{"formula": "Ga3AlNSb2As", "sg": "Pm", "xc": "r²SCAN+D4", "volume of the conventional unit cell [Å³]": 171.9, "number of formula units Z": 1, "volume per atom [Å³]": 21.49}
{"formula": "CoMnO4", "sg": "I41md, tetragonal", "xc": "r²SCAN+U", "unit cell volume (24 atoms) [Å³]": 213.8}